Calculations on monoclinic TiMnO<sub>4</sub> (space group P2<sub>1</sub>/c) ((001) biaxial strain, ε = -2%) with DFT (r2SCAN) yield a harmonic mean of the directional hole effective masses of 1.845 m₀, a highest spin moment of any atom of 2.728 μB, a strain energy of 11.45 meV atom⁻¹ and a mean biaxial stress (tension positive) of -9.169 GPa.
With r2SCAN+U+rVV10, we obtain for CsMnFeCl6 (space group P312) a ⟨q<sub>Bader</sub>⟩(Cs) of 0.90 e, a ⟨q<sub>Bader</sub>⟩(Mn) of 1.46 e, a ⟨q<sub>Bader</sub>⟩(Fe) of 1.70 e and a ⟨q<sub>Bader</sub>⟩(Cl) of -0.68 e.
With DFT (r2SCAN), we obtain for Cu3GeO2(PO4)2 (space group P21/m) an elastic modulus c<sub>44</sub> of 45.0 GPa, an elastic modulus c<sub>55</sub> of 68.5 GPa, an elastic modulus c<sub>66</sub> of 54.6 GPa, an elastic modulus c<sub>15</sub> of 34.3 GPa, an elastic modulus c<sub>25</sub> of 33.6 GPa and an elastic modulus c<sub>35</sub> of 42.1 GPa.
Calculations on orthorhombic KCuHfF<sub>7</sub> (space group Cmcm) with DFT (r2SCAN) yield a convex hull distance ΔE<sub>hull</sub> of 3 meV atom⁻¹, a cohesive energy of 4.98 eV per atom, a mass density of 5.19 g/cc and a ΔH<sub>f</sub> (incl. SOC) of -3.248 eV per atom.
Calculations on tetragonal Cs<sub>2</sub>MgBr<sub>2</sub>Cl<sub>2</sub> (space group I4/mmm) (temperature: 300) with Boltzmann equation in PET-MAD, on a structure that the potential relaxed and DFT didn't yield an average κ<sub>L</sub> at room temperature (MLIP, BTE) of 1.02 W/(m·K), a phonon thermal conductivity in the direction of highest conductivity at room temperature from Boltzmann transport calculations with an ML potential of 1.29 W/(m·K), a smallest eigenvalue of κ<sub>lat</sub> (ML potential, phonon BTE, T = 300 K) of 0.46 W/(m·K), a κ<sub>ph</sub> anisotropy ratio (max/min, 300 K, MLFF + BTE) of 2.79, an isotropic average of κ<sub>l</sub> at room temperature in the absence of isotopic disorder (MLFF-based Boltzmann transport calculation) of 1.02 W/(m·K) and a mean ratio of phonon linewidth to phonon frequency at room temperature from the Boltzmann equation with MLIP force constants of 6.56 %.
With HSE06 + spin-orbit coupling, we obtain for valence-band holes in monoclinic BaSr<sub>3</sub>Zr<sub>4</sub>O<sub>12</sub> (space group Pm) a largest ratio of power factor to scattering time at room temperature of 25 ×10¹⁰ W/(m K² s), a largest ratio of power factor to scattering time at 600 K of 41 ×10¹⁰ W/(m K² s) and a largest ratio of power factor to scattering time at 900 K of 47 ×10¹⁰ W/(m K² s).
Calculations on trigonal BaLaCu<sub>2</sub>Ge<sub>2</sub> (space group P-3m1) with DFT (r2SCAN) yield a ΔE<sub>f</sub> of -0.59 eV per atom.
With DFT (r2SCAN), we obtain for CaAu8Zn2 (space group C2/m) a 5d orbital population per Au atom (occupied states) of 9.8, an occupied Au 5d band center relative to the Fermi level of -4.59 eV, a 3d orbital population per Zn atom (occupied states) of 10 and an occupied Zn 3d band center relative to the Fermi level of -7.73 eV.
Calculations on cubic ZnPd<sub>2</sub>Cu (space group Fm-3m) ((110) biaxial strain, ε = +0.8%) with DFT-PBEsol yield a softest optical mode frequency at q = 0 (negative if unstable) of 155.7 1/cm.
With r2SCAN+rVV10, we obtain for Cs2Pb2Br5F (space group Amm2) a ΔE<sub>f</sub> of -1.68 eV per atom.
With DFT (r2SCAN), we obtain for zircon-type yttrium arsenate (temperature: 300) a lattice contribution to the thermal conductivity at room temperature, maximized over direction (Boltzmann equation, r2SCAN functional) of 18.04 W/(m·K), a Tr(κ<sub>L</sub>)/3 of the isotopically pure material at room temperature (BTE, r2SCAN functional) of 13.46 W/(m·K), a four-phonon contribution to the total scattering rate of heat-carrying phonons at room temperature (BTE, r2SCAN) of 5.0 %, a MFP below which phonons contribute 50% of κ<sub>lat</sub> at room temperature (r²SCAN, BTE) of 36.0 nm, a r2SCAN-BTE κ<sub>l</sub> ∥ a at room temperature of 11.14 W/(m·K) and a κ<sub>lat</sub>,b (300 K, BTE, r2SCAN) of 11.14 W/(m·K).
Calculations on C6H5Br3Se (space group C2/c) with r2SCAN+rVV10 yield a ⟨q<sub>Bader</sub>⟩(C) of -0.06 e, a ⟨q<sub>Bader</sub>⟩(H) of 0.07 e, a ⟨q<sub>Bader</sub>⟩(Se) of 0.69 e and a ⟨q<sub>Bader</sub>⟩(Br) of -0.24 e.
Calculations on rhombohedral Cs<sub>3</sub>VF<sub>6</sub> (space group R-3m) with r2SCAN+U yield a convex hull distance ΔE<sub>hull</sub> of 0.0 meV atom⁻¹ and a mass density of 4.26 g/cc.
With r2SCAN+rVV10, we obtain for Sr8P5Se (space group I-4) a shear modulus of 26.3 GPa, an elastic modulus (E) of 65.8 GPa, a Poisson's coefficient ν of 0.25, a mass density of 3.94 g/cc, a bulk modulus under hydrostatic loading of 44.4 GPa and a universal elastic anisotropy index of 0.38.
With r2SCAN+rVV10, we obtain for C16H13AuCl4N2 (space group Pc) a first-neighbor distance r(H–C) of 1.08 Å, a first-neighbor distance r(N–H) of 1.09 Å, a first-neighbor distance r(N–C) of 1.33 Å, a shortest C–C distance of 1.38 Å and a first-neighbor distance r(Au–Cl) of 2.30 Å.
Calculations on forsterite (magnesium orthosilicate) with revPBE+D3 yield an incompressibility of 126 GPa. As measured, it has a bulk modulus of 128.6 GPa (α, olivine, ultrasonic).